DFT results

| Crystal | Space group | Functional | Result |
|---|---|---|---|
| orthorhombic Co$_{10}$RhIr$_{5}$ | #21 | PET-OMat-S (machine-learned potential) | unit cell volume (Z = 2) 388.9 Å³ |
| NiBe8 | I4/mmm | r2SCAN | volume of the conventional unit cell (Z = 2) 145.8 Å³ |
| cubic LaP | #221 | MS0 | cell volume 48.26 Å³; number of atoms in the cell 2; volume per atom 24.13 Å³ |
| tetragonal AlAgGeTe$_{4}$ | #82 | HSE06+D3 | unit cell volume (Z = 2) 410.2 Å³ |
| InHf$_{2}$C MAX phase | #194 | r2SCAN | unit-cell volume (Z = 2) 140.8 Å³ |
| orthorhombic Co$_{2}$B | #63 | r2SCAN | unit-cell volume 106.3 Å³; number of atoms in the cell 12; volume per atom 8.860 Å³ |
| tetragonal TiCu$_{2}$Rb$_{2}$S$_{4}$ | #132 | r²SCAN+D3 | volume of the conventional unit cell (Z = 2) 403.7 Å³ |
| rhombohedral Pd$_{7}$BaClF$_{15}$ | #146 | r²SCAN0 | unit cell volume (hexagonal axes, 72 atoms) 1000 Å³ |